Simulation summary

1. tetragonal CoIr in I41/amd: PET-OMat-S (machine-learned potential) bulk modulus 182 GPa
2. tetragonal ZrHf2Sc9 in P4/mmm: r2SCAN meta-GGA bulk modulus 64 GPa
3. triclinic RuZr6O in P-1: r2SCAN meta-GGA bulk modulus 129 GPa
4. tetragonal ZnIr2Nb in I4/mmm: r2SCAN meta-GGA bulk modulus 262 GPa
5. tetragonal MgSr2S2I2 in I4/mmm: N12 bulk modulus 36 GPa
6. triclinic BiNiO5As in P-1: r²SCAN+U+rVV10 bulk modulus 82 GPa
7. tetragonal AgNiBaP in P4/nmm: r2SCAN meta-GGA bulk modulus 53 GPa
8. monoclinic Nb2Ta2V in C2/m: PET-OMAD-S (machine-learned potential) bulk modulus 160 GPa
9. hexagonal Fe3Nb2Si in P63/mmc: r2SCAN meta-GGA bulk modulus 179 GPa
10. hexagonal ZnSc6Te2 in P-62m: DFT-LDA bulk modulus 83 GPa
11. monoclinic HfLi2K2Se4 in C2/m: r2SCAN meta-GGA bulk modulus 34 GPa
12. rhombohedral AgLu2C in R-3m: DFT (PBEsol) bulk modulus 88 GPa